Compound; Symmetry; System; Theory; Remark; Result
orthorhombic Cd3NiO4; Pmmm; -; PET-OMat-S (machine-learned potential); -; volume per atom 12.7 Å³/atom
KPbP; P63mc; -; SevenNet-0 (machine-learned potential); -; "G_VRH 9.46 GPa; Hill-averaged Young's modulus 23.98 GPa; single-crystal elastic constant C11 33.39 GPa; single-crystal elastic constant C12 11.11 GPa; single-crystal elastic constant C13 11.17 GPa; single-crystal elastic constant C33 23.27 GPa"
tetragonal MgY2Se3; I4/mmm; -; DFT (r2SCAN); -; "intraband plasma frequency 3.71 eV; RMS Fermi velocity 6.60 ×10⁵ m/s; figure of merit ρ0λ 24.6 ×10⁻¹⁶ Ω m²; ħω_p,min 0.85 eV; largest principal plasma frequency 4.50 eV; resistivity scaling figure of merit ρλ for the best axis 16.8 ×10⁻¹⁶ Ω m²"
Cd5Hg2Se7; P1; neutral Hg-on-Se antisite (site 5 of 7), 28-atom cell; SCAN0; -; calculated E_gap (HOMO-LUMO) 0.954 eV
Al(001) on ReB2(10−10) (rhenium diboride structure); -; -; r2SCAN+rVV10; -; "ideal work of separation (W_sep) 3.88 J/m2; work of adhesion (limited to the metal's work of cohesion) 2.39 J/m2; Young contact angle θY 0 degrees; metal–substrate distance 1.76 Å"
Sn0.42Ga0.38Zn0.2O1.61 glass; -; -; r2SCAN+rVV10; "a learned potential made the glass; this method failed its lab check; its conductivities tend to be low"; harmonic (Allen-Feldman) thermal conductivity at 600 K 0.953 W/(m·K)
monoclinic Ti3Cu2O8; C2/m; -; hybrid DFT (HSE06); -; net magnetic moment μ 0.15 μB per atom
Pnma Ir3Si4(100) on Imma Zn2SnO4(011) [spinel (111)]; -; -; r2SCAN+rVV10; this method failed a lab check: work of separation; separation work 3.52 J/m2